Computed values

At the r2SCAN+rVV10 level, Na2LaPuSe4 [No. 10] shows a Pu-projected spin moment magnitude from a calculation with spin-orbit coupling of 4.64 μB.

At the r2SCAN+U+rVV10 level, Rb3PbMn2Br9 [P-3m1] shows a Mn-projected spin moment magnitude from a calculation with spin-orbit coupling of 4.50 μB.

According to r2SCAN+U, CsLiNpCl6 [No. 163] has a Np-projected spin moment magnitude from a calculation with spin-orbit coupling of 2.73 μB and a total spin mag. moment incl. SO coupling of 2.87 μB per formula unit.

According to DFT-r2SCAN, K3Pa2NpN6 [No. 12] has a Np-projected spin moment magnitude from a calculation with spin-orbit coupling of 1.75 μB.

At the DFT-r2SCAN level, HfCoPtIn [No. 216] shows a Co-projected spin moment magnitude from a calculation with spin-orbit coupling of 1.74 μB.

At the DFT-r2SCAN level, K2NpSbO6 [No. 225] shows a Np-projected spin moment magnitude from a calculation with spin-orbit coupling of 1.65 μB and a total spin mag. moment incl. SO coupling of 1.85 μB per formula unit.

According to DFT-r2SCAN, Fe2PtAu [P4/mmm] has a Fe-projected spin moment magnitude from a calculation with spin-orbit coupling of 3.22 μB, a Pt-projected spin moment magnitude from a calculation with spin-orbit coupling of 0.39 μB and a total spin mag. moment incl. SO coupling of 6.62 μB per formula unit.

According to r2SCAN+U+rVV10, Rb2CaMnI6 [R-3] has a Mn-projected spin moment magnitude from a calculation with spin-orbit coupling of 4.63 μB.

According to DFT-r2SCAN, PuCuSbH [No. 156] has a Pu-projected spin moment magnitude from a calculation with spin-orbit coupling of 4.41 μB.

According to r2SCAN+rVV10, NiPaSn2S5 [No. 36] has a Ni-projected spin moment magnitude from a calculation with spin-orbit coupling of 0.76 μB.

At the DFT-r2SCAN level, RbNp(PO4)2 [P-3] shows a Np-projected spin moment magnitude from a calculation with spin-orbit coupling of 1.65 μB and a total spin mag. moment incl. SO coupling of 1.79 μB per formula unit.

At the r2SCAN+rVV10 level, Rb4ScNp3S8 [No. 166] shows a Np-projected spin moment magnitude from a calculation with spin-orbit coupling of 3.49 μB and a total spin mag. moment incl. SO coupling of 11.62 μB per formula unit.

At the DFT-r2SCAN level, MnPtSi [P-6m2] shows a Mn-projected spin moment magnitude from a calculation with spin-orbit coupling of 3.90 μB and a total spin mag. moment incl. SO coupling of 3.73 μB per formula unit.

At the DFT-r2SCAN level, AuTc(PO4)2 [No. 2] shows an Au-projected spin moment magnitude from a calculation with spin-orbit coupling of 0.40 μB, a Tc-projected spin moment magnitude from a calculation with spin-orbit coupling of 1.61 μB and a total spin mag. moment incl. SO coupling of 2.04 μB per formula unit.

At the DFT-r2SCAN level, Ti3Sb [Pm-3n] shows a Ti-projected spin moment magnitude from a calculation with spin-orbit coupling of 0.58 μB and a total spin mag. moment incl. SO coupling of 2.53 μB per formula unit.

At the DFT-r2SCAN level, Fe2Pt8Ga [C2/m] shows a Fe-projected spin moment magnitude from a calculation with spin-orbit coupling of 3.42 μB and a total spin mag. moment incl. SO coupling of 8.37 μB per formula unit.

According to r2SCAN+rVV10, CuAu2Br6 [No. 14] has a Cu-projected spin moment magnitude from a calculation with spin-orbit coupling of 0.47 μB.

According to DFT-r2SCAN, MnPd2Au3 [No. 70] has a Mn-projected spin moment magnitude from a calculation with spin-orbit coupling of 4.31 μB.

According to DFT-r2SCAN, LiCm5S8 [No. 82] has a Cm spin moment magnitude (with SOC) of 6.52 μB and a total spin mag. moment incl. SO coupling of 6.83 μB per formula unit.

At the r2SCAN+U level, Bi2NiTiO6 [R3] shows a Ni-projected spin moment magnitude from a calculation with spin-orbit coupling of 1.69 μB.

According to r2SCAN+U, Rb3BiPu2O9 [C2] has a Pu-projected spin moment magnitude from a calculation with spin-orbit coupling of 1.73 μB.

According to r2SCAN+U, CrRhTaO6 [No. 102] has a Cr-projected spin moment magnitude from a calculation with spin-orbit coupling of 2.25 μB, a Rh-projected spin moment magnitude from a calculation with spin-orbit coupling of 0.34 μB and a total spin mag. moment incl. SO coupling of 2.00 μB per formula unit.

At the DFT-r2SCAN level, NaMgHg2F8 [No. 12] shows a Hg-projected spin moment magnitude from a calculation with spin-orbit coupling of 0.17 μB and a total spin mag. moment incl. SO coupling of 0.97 μB per formula unit.

According to DFT-r2SCAN, RhPtCu2 [No. 12] has a Rh-projected spin moment magnitude from a calculation with spin-orbit coupling of 0.16 μB.